{"compound": "Ba2H2S", "space_group": "P-3m1, #164", "method": "DFT-r2SCAN", "total spin moment [μB per formula unit]": 0.00}
{"compound": "CdMgSi2As4", "space_group": "I-4, #82", "method": "DFT-HSE06", "magnetic moment [μB/formula unit]": 0.00}
{"compound": "MnOF", "space_group": "I-42d", "method": "r2SCAN+U", "net magnetic moment [μB/formula unit]": 4.00}
{"compound": "Ir2Fe3", "space_group": "C2/m, #12", "method": "DFT-r2SCAN", "magnetic moment [μB/formula unit]": 0.00}
{"compound": "BiAu2Eu5", "space_group": "I4/mcm, #140", "method": "PBE+U", "remark": "another spin order may be lower", "total spin moment per formula unit [μB]": 36.90}
{"compound": "InScBr6", "space_group": "R3, #146", "method": "r2SCAN+rVV10", "total spin moment [μB/formula unit]": 0.00}
{"compound": "YCo2P2", "space_group": "I4/mmm", "method": "DFT-HSE06", "remark": "other calculations of this phase find no net moment", "magnetic moment per formula unit [μB]": 1.83}
{"compound": "Co3FeSc2", "space_group": "P6_3/mmc, #194", "method": "DFT-r2SCAN", "magnetic moment [μB/formula unit]": 5.67}
{"compound": "PbZrMn2O6", "space_group": "R3, #146", "method": "DFT-PBE", "remark": "another spin order may be lower", "net moment [μB/formula unit]": 1.99}
{"compound": "Pu4As3P", "space_group": "Pm-3m", "method": "AM05", "remark": "another spin order may be lower", "net magnetic moment per formula unit [μB]": 19.87}
{"compound": "NiCdSe2", "space_group": "R3m, #160", "method": "DFT-r2SCAN", "remark": "another spin order may be lower", "total spin moment [μB/formula unit]": 1.60}
{"compound": "PdTiO2", "space_group": "P-3m1", "method": "r2SCAN+U", "remark": "the magnetic order is undecided", "total magnetic moment [μB per formula unit]": 0.4}
{"compound": "TiMg2O4", "space_group": "P4_122, #91", "method": "r2SCANh", "net magnetic moment per formula unit [μB]": 0.00}
{"compound": "SrRu2Te5", "space_group": "I4/mcm", "method": "DFT-r2SCAN", "total magnetic moment per formula unit [μB]": 0.00}
{"compound": "CoFe2CrP2", "space_group": "Pmc2_1, #26", "method": "DFT-r2SCAN", "magnetic moment [μB per formula unit]": 0.00}
{"compound": "HgCu15NdSr39O64", "space_group": "P1, #1", "method": "r2SCAN+U", "remark": "4f moments left out", "magnetic moment [μB/formula unit]": 0.00}
{"compound": "Al5GaSc2", "space_group": "I4/mmm, #139", "method": "DFT-r2SCAN", "net moment per formula unit [μB]": 0.00}
{"compound": "trigonal Ga2FeS4", "method": "rev-vdW-DF2", "remark": "other calculations of this phase find no net moment", "net magnetic moment [μB per formula unit]": 3.80}
{"compound": "Al4ThC4", "space_group": "I4/m, #87", "method": "r2SCANh", "net magnetic moment [μB/formula unit]": 0.00}
{"compound": "TiFe2B4", "space_group": "Immm", "method": "DFT-PBEsol", "magnetic moment per formula unit [μB]": 2.76}
{"compound": "CaPoO3", "space_group": "Pna2_1, #33", "method": "DFT-r2SCAN", "magnetic moment [μB per formula unit]": 0.00}
{"compound": "fluorite NpO2", "method": "r2SCAN+U", "magnetic moment [μB per formula unit]": 3.0}
{"compound": "Ni2SbP3", "space_group": "Pc, #7", "method": "DFT-r2SCAN", "total spin moment [μB per formula unit]": 0.00}
{"compound": "312 MAX phase Ti3GeC2", "method": "vdW-DF3-opt2", "magnetic moment [μB per formula unit]": 0.00}
{"compound": "BiFeCl4", "space_group": "P4/nnc", "method": "r2SCANh", "net magnetic moment per formula unit [μB]": 0.00}
{"compound": "Ti4Mn6AlGe", "space_group": "I4mm", "method": "DFT-r2SCAN", "magnetic moment [μB per formula unit]": 11.23}
{"compound": "Pr2O2S", "space_group": "P-3m1, #164", "method": "LDA+U", "remark": "other calculations of this phase find no net moment", "total spin moment per formula unit [μB]": 4.0}
{"compound": "MnSe", "space_group": "Fm-3m", "method": "DFT (LDA)", "remark": "other calculations of this phase find no net moment", "magnetic moment per formula unit [μB]": 3.90}
{"compound": "AlGaCdTe4", "space_group": "I-4, #82", "method": "DFT-HSE06", "total spin moment per formula unit [μB]": 0.00}
{"compound": "Pt7Fe2Mn5", "space_group": "P4/mmm, #123", "method": "DFT-HSE06", "remark": "not the ground state", "magnetic moment per formula unit [μB]": 31.30}
{"compound": "GaCo2Fe", "space_group": "Fm-3m, #225", "method": "BEEF-vdW", "net magnetic moment per formula unit [μB]": 5.02}
{"compound": "SrCo2Al9", "space_group": "P6/mmm", "method": "DFT-r2SCAN", "net moment [μB per formula unit]": 0.00}